Ti-Rh-Au compound Ti₅Rh₄Au (Pmmm, orthorhombic) by DFT (r2SCAN) => log moment slope with log volume 1.78, hydrostatic bulk modulus 186 GPa
K₂EuP₄O₁₂ (I4̄, tetragonal) by DFT (r2SCAN) => distance to the next valence band of its spin 0.01 eV
cerium copper hydride (CeCuH₄) (Ama2, orthorhombic) by DFT (r2SCAN) => volume 9.8 Å³ per atom
francium silver fluoride (Fr₂AgF₈) (I4/mmm, tetragonal) by DFT (r2SCAN) => electron mass (in the ab plane) 24 m_e
Mg₃Al₂Si₃O₁₂ (Ia3̄d, cubic), Ti atom occupying an Al lattice site by r2SCAN with HSE06 band edges => transition level above valence band (+1/0) 4.46 eV, transition level below conduction band (+1/0) 2.60 eV, transition level above valence band (0/-1) 6.35 eV, transition level below conduction band (0/-1) 0.71 eV
Ge₄SeS₃ (Pm, monoclinic), free carriers (electrons) by HSE06+SOC => Seebeck coefficient at 900 K (doping 1e+18 per cm³) -568 μV/K, Seebeck coefficient at 900 K (doping 1e+19 per cm³) -401 μV/K, Seebeck coefficient at 900 K (doping 1e+20 per cm³) -214 μV/K, Seebeck coefficient at 900 K (doping 1e+21 per cm³) -100 μV/K
W-Fe-Pt compound W₂FePt (I4/mmm, tetragonal) by DFT (r2SCAN) => interband ε2 (3 eV) 21, interband ε2 (5 eV) 12
calcium bismuth oxide (Ca₅Bi₃O) (I4/mcm, tetragonal) by r2SCAN+rVV10 => interband ε2 (0.5 eV) 5.8, interband ε2 (0.75 eV) 1.1, interband ε2 (1 eV) 1.6, interband ε2 (1.25 eV) 2.5, interband ε2 (1.5 eV) 3.4, interband ε2 (2 eV) 5.8